First-principles data

YCuPb (P63/mmc) was studied in HSE12s+SOC, where its unit-cell volume (Z = 2) equals 136.6 Å³.